Formula & Symmetry & Case & Functional & Theoretical VBM–CBM gap [eV] \\
\hline
(111)-oriented Sc$_6$Sn$_2$O surface & Fm$\bar{3}$m & 10.2 Å film & HSE06 & 0.0 \\
Cs$_2$KPb$_3$Po(CO$_3$)$_2$F$_3$ & P3m1 & - & HSE06 & 1.6 \\